Computed values

With r2SCAN+rVV10, we obtain for C₁₄H₁₄Cl₂N₄Zn (P2₁) an electric field gradient Vzz at Zn of -0.66 ×10²¹ V/m², a (Vxx − Vyy)/Vzz at the Zn site of 0.86, a magnitude of CQ(Zn) of 1.94 MHz and a Zn NQR frequency ν_NQR (highest line) of 0.524 MHz.
Calculations on SrIr6SiAs3 (P-6m2) with r²SCAN yield an electric field gradient Vzz at As of -3.45 ×10²¹ V/m², a magnitude of CQ(As) of 26.0 MHz and an As NQR frequency ν_NQR (highest line) of 13.2 MHz.
Calculations on Br₂Cs₂GeI₂ (I4/mmm) with r2SCAN+rVV10 yield an electric field gradient Vzz at Br of 15.3 ×10²¹ V/m², a (Vxx − Vyy)/Vzz at the Br site of 0.00, a magnitude of CQ(Br) of 114 MHz and a Br NQR frequency ν_NQR (highest line) of 57.0 MHz.
With r²SCAN, we obtain for FeSi-type RhSn an electric field gradient Vzz at Rh of 1.81 ×10²¹ V/m², a (Vxx − Vyy)/Vzz at the Rh site of 0.00, an electric field gradient Vzz at Sn of -9.09 ×10²¹ V/m² and a (Vxx − Vyy)/Vzz at the Sn site of 0.00.
With r2SCAN+U, we obtain for AgNiTc2O8 (C2/m) an electric field gradient Vzz at Ag of 3.89 ×10²¹ V/m², a (Vxx − Vyy)/Vzz at the Ag site of 0.13, an electric field gradient Vzz at Ni of -1.57 ×10²¹ V/m², a (Vxx − Vyy)/Vzz at the Ni site of 0.45, a magnitude of CQ(Ni) of 6.14 MHz and a Ni NQR frequency ν_NQR (highest line) of 3.17 MHz.
Calculations on Ba₃C₄Rh (C2/m) with r²SCAN yield an electric field gradient Vzz at Rh of -24.5 ×10²¹ V/m² and a (Vxx − Vyy)/Vzz at the Rh site of 0.14.
With r2SCAN+rVV10, we obtain for In3GaBr6 (Cmc21) an electric field gradient Vzz at Ga of 1.79 ×10²¹ V/m², a (Vxx − Vyy)/Vzz at the Ga site of 0.89, a magnitude of CQ(Ga) of 7.39 MHz and a Ga NQR frequency ν_NQR (highest line) of 4.16 MHz.
With r2SCAN+U, we obtain for Br₉Cs₃Mg₂Pu (P3̄m1) an electric field gradient Vzz at Mg of 0.049 ×10²¹ V/m², a (Vxx − Vyy)/Vzz at the Mg site of 0.15, a magnitude of CQ(Mg) of 0.238 MHz and a Mg NQR frequency ν_NQR (highest line) of 0.071 MHz.
Calculations on Mn₂O₇Sr₂Y (P2₁/m) with r2SCAN+U yield an electric field gradient Vzz at Y of -8.87 ×10²¹ V/m² and a (Vxx − Vyy)/Vzz at the Y site of 0.77.
Calculations on Au₂GaSc (P6₃/mmc) with r²SCAN yield an electric field gradient Vzz at Sc of -1.83 ×10²¹ V/m², a (Vxx − Vyy)/Vzz at the Sc site of 0.00, a magnitude of CQ(Sc) of 9.73 MHz, a Sc NQR frequency ν_NQR (highest line) of 2.08 MHz, an electric field gradient Vzz at Ga of 10.3 ×10²¹ V/m² and a (Vxx − Vyy)/Vzz at the Ga site of 0.00.
Calculations on Ag₅Mg (R32) with r²SCAN yield an electric field gradient Vzz at Mg of 0.19 ×10²¹ V/m², a (Vxx − Vyy)/Vzz at the Mg site of 0.00, a magnitude of CQ(Mg) of 0.894 MHz and a Mg NQR frequency ν_NQR (highest line) of 0.268 MHz.
Calculations on Ag₆AlIn (P4/mmm) with r²SCAN yield an electric field gradient Vzz at In of 1.40 ×10²¹ V/m², a (Vxx − Vyy)/Vzz at the In site of 0.00, a magnitude of CQ(In) of 26.2 MHz, an In NQR frequency ν_NQR (highest line) of 4.37 MHz, an electric field gradient Vzz at Al of 0.08 ×10²¹ V/m² and a (Vxx − Vyy)/Vzz at the Al site of 0.00.
With r²SCAN, we obtain for YFeC2 (Cc) an electric field gradient Vzz at Y of -2.28 ×10²¹ V/m², a (Vxx − Vyy)/Vzz at the Y site of 0.77, an electric field gradient Vzz at Fe of 9.30 ×10²¹ V/m² and a (Vxx − Vyy)/Vzz at the Fe site of 0.74.
Calculations on NdMg2Cu9 (P63/mmc) with r²SCAN yield an electric field gradient Vzz at Mg of -0.02 ×10²¹ V/m².
With r2SCAN+rVV10, we obtain for Ba3Bi2O (Cmcm) an electric field gradient Vzz at O of -0.90 ×10²¹ V/m², a (Vxx − Vyy)/Vzz at the O site of 0.83, a magnitude of CQ(O) of 0.558 MHz and an O NQR frequency ν_NQR (highest line) of 0.152 MHz.
With r²SCAN, we obtain for ClLaNb₂O₇Rb₂ (P4/mmm) an electric field gradient Vzz at Cl of -0.33 ×10²¹ V/m², a (Vxx − Vyy)/Vzz at the Cl site of 0.00, a magnitude of CQ(Cl) of 0.645 MHz and a Cl NQR frequency ν_NQR (highest line) of 0.322 MHz.